Computed values

Task: estimate the r2SCAN result for monoclinic ordered CuBSe0.5S1.5 (C2).
Answer: maximum Pockels coefficient r_max 0.92 pm/V, maximum electro-optic figure of merit n³r 20.7 pm/V and largest electro-optic n³r normalised to the permittivity along the field 2.25 pm/V

Q: What does r2SCAN give for Zr3SiO8 (I-42m)?
A: The maximum Pockels coefficient r_max is 3.08 pm/V, the maximum electro-optic figure of merit n³r is 30.2 pm/V and the largest electro-optic n³r normalised to the permittivity along the field is 1.41 pm/V.

Task: estimate the r2SCAN and r2SCAN+rVV10 result for Sr2SnSeS3 (Ama2).
Answer: maximum Pockels coefficient r_max 3.83 pm/V, maximum electro-optic figure of merit n³r 43.5 pm/V and largest electro-optic n³r normalised to the permittivity along the field 3.93 pm/V

Q: What does r2SCAN give for orthorhombic ordered Hg0.25Zn0.75S (Pmn2_1)?
A: The maximum Pockels coefficient r_max is 3.93 pm/V, the maximum electro-optic figure of merit n³r is 59.5 pm/V and the largest electro-optic n³r normalised to the permittivity along the field is 5.48 pm/V.

Q: What does r2SCAN give for Ag2SiS3 (Cmc21)?
A: The maximum Pockels coefficient r_max is 3.49 pm/V, the maximum electro-optic figure of merit n³r is 53.1 pm/V and the largest electro-optic n³r normalised to the permittivity along the field is 5.61 pm/V.

Q: What does r2SCAN give for trigonal ordered ZnSe0.2S0.8 (P3m1)?
A: The maximum Pockels coefficient r_max is 2.03 pm/V, the maximum electro-optic figure of merit n³r is 27.0 pm/V and the largest electro-optic n³r normalised to the permittivity along the field is 3.02 pm/V.